DFT results

Nb5In2 (C2/m, No. 12); MACE-MPA-0 (machine-learned potential); cell volume 267.8 Å³; number of atoms in the cell 14; volume per atom 19.13 Å³
RuCoPd2Si8 (R-3m); PBEsol; volume of the unit cell (hexagonal axes, 36 atoms) 532.1 Å³
GaScAl3N5 (P1, No. 1); HSE06; cell volume 113.2 Å³; number of atoms in the cell 10
rock-salt ScSe (Fm-3m); PBE; unit-cell volume 164.2 Å³; number of formula units Z 4; volume per atom 20.52 Å³
SrCu (Pnma, No. 62); r²SCAN; unit-cell volume 226.2 Å³; number of formula units Z 4; volume per atom 28.27 Å³
KNbO(P2O7) (P21/c, No. 14); r²SCAN; unit-cell volume 720.0 Å³; number of atoms in the cell 48; volume per atom 15.00 Å³
ZrPdS4 (P2/m, No. 10); vdW-DF; conventional cell volume 135.8 Å³; number of formula units Z 1; volume per atom 22.64 Å³
Mo2C (Pbcn, No. 60); r²SCAN; volume of the unit cell (Z = 4) 149.5 Å³
Ge2ICl7 (Cm); r²SCAN+D4; unit cell volume (20 atoms) 648.8 Å³; volume per atom 32.44 Å³
EuFe6Sn4Ge2 (P6/mmm, No. 191); PBE+U; unit cell volume 216.4 Å³; number of atoms in the cell 13
Heusler MnCo2Si (Fm-3m, No. 225); PBE; unit cell volume 178.1 Å³; number of atoms in the cell 16
Fe2Co4AlAs (P4/mmm, No. 123); r²SCAN; cell volume 93.04 Å³; number of atoms in the cell 8
Cu (Fm-3m); PBEsol; volume of the unit cell 45.39 Å³; number of atoms in the cell 4
Hf3MoC4 (Cmmm, No. 65); r²SCAN; volume of the unit cell (Z = 2) 189.4 Å³; volume per atom 11.84 Å³
K4Nb15O24 (C2/m, No. 12); r²SCAN; conventional cell volume 1125 Å³; number of formula units Z 2
SrCd2I6 (P-3m1, No. 164); r²SCAN; conventional cell volume (Z = 1) 369.0 Å³; volume per atom 41.00 Å³
BaCa4Se5 (C2/m, No. 12); r²SCAN; unit cell volume 564.4 Å³; number of formula units Z 2
Chevrel phase LuMo6S8; LDA; volume of the conventional unit cell (hexagonal axes) 761.9 Å³; number of formula units Z 3
Tl5Zn2F13 (Cmmm, No. 65); r²SCAN; cell volume (Z = 2) 586.8 Å³; volume per atom 14.67 Å³
Rb4Cd4O2SeS3 (P1, No. 1); r²SCAN; conventional cell volume 362.9 Å³; number of atoms in the cell 14; volume per atom 25.92 Å³
LiNiO2 (C2/m, No. 12); r²SCAN+U; cell volume (Z = 8) 262.7 Å³; volume per atom 8.210 Å³
MgV2O6 (C2/m, No. 12); LDA; cell volume (18 atoms) 188.7 Å³
Ca2RhNi2 (Immm, No. 71); PET-OMat-S (machine-learned potential); volume of the unit cell (Z = 2) 187.1 Å³
Ca2HfZrS6 (R3, No. 146); PBE; conventional cell volume (hexagonal axes) 716.5 Å³; number of formula units Z 3; volume per atom 23.88 Å³